Calculated properties

Formula; Space group; System; Functional; Result
Ag2CO3; P21/m; at 7.5 GPa; CAM-B3LYP; lowest optical phonon at the zone centre (negative if imaginary) 21.36 cm⁻¹
La2Fe2Al2C; C2/m; +1.6% biaxial strain in the (001) plane; GGA-PBEsol; lowest optical phonon at the zone centre (negative if imaginary) 100.2 cm⁻¹
Hf4GaSi; I422; -; GGA-PBEsol; lowest optical phonon at the zone centre (negative if imaginary) 82.66 cm⁻¹
Ti2V2C3; C2/m; -; PET-MAD-S 1.6 (machine-learned potential); lowest optical phonon at the zone centre (negative if imaginary) 220.6 cm⁻¹
Sr3PdAs4; Immm; -1.2% biaxial strain in the (001) plane; GGA-PBEsol; lowest optical phonon at the zone centre (negative if imaginary) 55.02 cm⁻¹
Cd3BiClI2; Pm; -; r2SCAN meta-GGA; lowest optical phonon at the zone centre (negative if imaginary) 13.60 cm⁻¹
LaRh2Si2N; I4/mmm; +3% biaxial strain in the (100) plane; r2SCAN meta-GGA; lowest optical phonon at the zone centre (negative if imaginary) 96.90 cm⁻¹
K2Pt3Se4; Fmmm; -; GGA-PBEsol; lowest optical phonon at the zone centre (negative if imaginary) 48.80 cm⁻¹
CaAgZnSi2; I-4m2; -; HSEsol; lowest optical phonon at the zone centre (negative if imaginary) 95.03 cm⁻¹
Zr2NiAs4; P-4m2; -; HSE06 hybrid DFT; lowest optical phonon at the zone centre (negative if imaginary) 94.58 cm⁻¹
P2S3 (diphosphorus trisulfide); Pnma; -; PET-OMat-S+D3(BJ) (machine-learned potential); lowest optical phonon at the zone centre (negative if imaginary) -65.11 cm⁻¹
Fe5Ir; Cmmm; -; HSE06 hybrid DFT; lowest optical phonon at the zone centre (negative if imaginary) 143.6 cm⁻¹
Pt2RhAl; P4/mmm; -; PET-OMat-S (machine-learned potential); lowest optical phonon at the zone centre (negative if imaginary) 93.48 cm⁻¹
EuOH; R-3m; -1.5% biaxial strain in the (0001) plane; GGA-PBEsol; lowest optical phonon at the zone centre (negative if imaginary) 99.34 cm⁻¹
SrGaAlTe4; P4/nbm; -; HSE06 hybrid DFT; lowest optical phonon at the zone centre (negative if imaginary) 42.31 cm⁻¹
SnSi2; I4_1/amd; -2.25% biaxial strain in the (001) plane; r2SCAN meta-GGA; "lowest optical phonon at the zone centre (negative if imaginary) 71.00 cm⁻¹; mean lattice thermal conductivity at 300 K 47.16 W/(m K); lattice thermal conductivity across the c axis at 300 K 52.99 W/(m K); lattice thermal conductivity along the c axis at 300 K 35.49 W/(m K); mean lattice thermal conductivity at 300 K with a single isotope of each element 54.27 W/(m K)"
ordered Zr0.5Ti0.5Te2Br2; C2; -; MACE-MPA-0+D3(BJ) (machine-learned potential); lowest optical phonon at the zone centre (negative if imaginary) 35.64 cm⁻¹
AuBiS2; R-3m; +1.5% biaxial strain in the (0001) plane, other dimensions held; N12; "lowest optical phonon at the zone centre (negative if imaginary) 34.05 cm⁻¹; mean electronic relative permittivity 8.761; long-wavelength refractive index (mean over directions) 2.960"
Ga2Al5P4Sb3; R3m; +1.5% biaxial strain in the (11-20) plane; SevenNet-l3i5 (machine-learned potential); lowest optical phonon at the zone centre (negative if imaginary) 34.18 cm⁻¹
Ruddlesden-Popper Ba2SnO4; I4/mmm; +2% uniaxial strain along [110]; r2SCAN meta-GGA; "lowest optical phonon at the zone centre (negative if imaginary) 83.07 cm⁻¹; mean electronic relative permittivity 3.994; long-wavelength refractive index (mean over directions) 1.998"
C3F6; P-1; at 4 GPa; rVV10; lowest optical phonon at the zone centre (negative if imaginary) 59.48 cm⁻¹
ordered Ge0.5Si0.5O2; I4_1md; -1% uniaxial strain along [110]; GGA-PBEsol; "lowest optical phonon at the zone centre (negative if imaginary) 183.2 cm⁻¹; mean lattice thermal conductivity at 300 K 31.34 W/(m K); lattice thermal conductivity across the c axis at 300 K 27.75 W/(m K); lattice thermal conductivity along the c axis at 300 K 38.52 W/(m K); mean lattice thermal conductivity at 300 K with a single isotope of each element 32.53 W/(m K)"
Ti3S2Se4; P-3m1; -; rVV10; lowest optical phonon at the zone centre (negative if imaginary) 25.08 cm⁻¹
ordered Si0.1Ge0.9; I-4m2; +1.6% uniaxial strain along [110], other dimensions held; Tersoff (force field); lowest optical phonon at the zone centre (negative if imaginary) 80.05 cm⁻¹